Simulation summary

## Mg14AgAl in P4/mmm
r2SCAN meta-GGA results
field gradient Vzz (Ag): 1.97 ×10²¹ V/m²
field gradient's asymmetry (Ag): 0.00
field gradient Vzz (Al): 0.50 ×10²¹ V/m²
field gradient's asymmetry (Al): 0.00
quadrupole coupling size (Al): 1.77 MHz
highest NQR line (Al): 0.530 MHz

## HgGa4As4Se in R3m, temperature: 300, mass of: Hg, mass: 66.0
Boltzmann equation in r²SCAN+rVV10, with Hg's mass set to 66 results
share of the lattice thermal conductivity that is tunnelling between modes at 300 K by the Boltzmann equation in r2SCAN, with one element's mass changed: 6.52 %
share of the heat-carrying phonons' scattering that is by four-phonon collisions at 300 K by the Boltzmann equation in r2SCAN, with one element's mass changed: 23.1 %
free path beyond which half of the heat is carried at 300 K by the Boltzmann equation in r2SCAN, with one element's mass changed: 14.9 nm
lattice thermal conductivity along a at 300 K by the Boltzmann equation in r2SCAN, with one element's mass changed: 4.44 W/(m K)
lattice thermal conductivity along b at 300 K by the Boltzmann equation in r2SCAN, with one element's mass changed: 4.44 W/(m K)
lattice thermal conductivity along c at 300 K by the Boltzmann equation in r2SCAN, with one element's mass changed: 1.70 W/(m K)

## face-centered cubic Ag(110) deposited on chalcopyrite CuAlTe2(110)
r²SCAN+rVV10 results
shortest distance across: 2.68 Å
interface dipole: -0.534 eV

## Y2Pt4Ga3Al in P-4m2
r2SCAN meta-GGA results
unscreened plasma energy of free electrons: 4.31 eV
least unscreened plasma energy over polarisations: 2.83 eV
lowest plasmon: 14.91 eV
plasmonic quality −ε1/ε2 at 633 nm: 0.49
sunlight absorbed by an opaque piece: 37 %
daylight through a 10 nm film: 38 %

## NaTl2RuCl6 in Fm-3m
r²SCAN+rVV10 results
energy of formation: -1.24 eV/atom

## BiPt2O6 in P-31m
r2SCAN meta-GGA results
elastic constant (C11): 277 GPa
elastic constant (C12): 142 GPa
elastic constant (C13): 112 GPa
elastic constant (C33): 140 GPa
elastic constant (C44): 80.5 GPa
elastic constant (C15): 4.3 GPa

## Sc2Ir6P in Fm-3m
r2SCAN meta-GGA results
plasma frequency: 3.69 eV
rms Fermi velocity: 4.37 ×10⁵ m/s
resistivity times mean free path: 16.2 ×10⁻¹⁶ Ω m²

## Ta3Rh2Ir in P4/mmm
r2SCAN meta-GGA results
colour CIELAB (L*): 78
colour CIELAB (a*): -3
colour CIELAB (b*): -2
colour CIELAB (C*): 4

## AlB2-type hafnium diboride in P6/mmm
r2SCAN meta-GGA results
elastic constant (C11): 620 GPa
elastic constant (C12): 64.7 GPa
elastic constant (C13): 124 GPa
elastic constant (C33): 457 GPa
elastic constant (C44): 269 GPa

## Ag2CdZn3Ga2S8 in P1, under an applied pressure of 8 GPa
HSE06 hybrid DFT results
calculated smallest direct gap: 3.008 eV

## cubic KBr(110)/tetragonal CuGaS2(110)
r²SCAN+rVV10 with HSE06 band edges results
valence offset (film less substrate): -1.71 eV
conduction offset (film less substrate): 1.63 eV

## NdPdScTe3 in P21/m
r²SCAN+rVV10 results
plasma frequency: 0.71 eV
rms Fermi velocity: 2.84 ×10⁵ m/s
resistivity times mean free path: 296 ×10⁻¹⁶ Ω m²
lowest plasma frequency: 0.39 eV
highest plasma frequency: 0.83 eV
resistivity times mean free path along best axis: 229 ×10⁻¹⁶ Ω m²